Simulation summary

r2SCAN gives monoclinic MgLaNaTeO₆ (P2₁, monoclinic) a density of 5.60 g/cm³, an energy above competing phases of -15 meV/atom and a cohesive energy of 5.02 eV/atom. r2SCAN+rVV10 predicts that hexagonal Si₂Se₃ (P6₁22, hexagonal) has a density of 3.56 g/cm³, an energy above competing phases of 23 meV/atom and a cohesive energy of 3.98 eV/atom. r2SCAN gives tetragonal strontium copper gold antimonide (Sr₂Cu₃AuSb₄) (P-4m2, tetragonal) a density of 7.51 g/cm³. r2SCAN predicts that cubic hafnium aluminum nitride (Hf₃Al₂N) (P4₁32, cubic) has a density of 10.35 g/cm³, an energy above competing phases of 59 meV/atom, a cohesive energy of 6.09 eV/atom and a states at Fermi level of 0.57 per eV per atom.